Computed values

MnZr3Sc3As2 in No. 189 by r2SCAN meta-GGA -> net moment 0.0 μB/atom
Cd3HgO4 in No. 31, holes by r2SCAN with spin–orbit coupling (remark: The undoped crystal's own electrons and holes change the coefficient by 10 μV/K or more up to 10²⁰ per cm³ at 300 K, up to 10²⁰ at 600 K and up to 10²¹ at 900 K, and the second set's often at heavier doping and lower temperature too. Those values, of which some even have their sign reversed, hang on the gap, and on giving electrons and holes the same relaxation time. r2SCAN usually makes a gap too narrow. HSE06 gives these bands a gap of 0.56 eV) -> Seebeck coefficient at 900 K (doping 1e+18 per cm³) -66 μV/K, Seebeck coefficient at 900 K (doping 1e+19 per cm³) -60 μV/K, Seebeck coefficient at 900 K (doping 1e+20 per cm³) 21 μV/K, Seebeck coefficient at 900 K (doping 1e+21 per cm³) 160 μV/K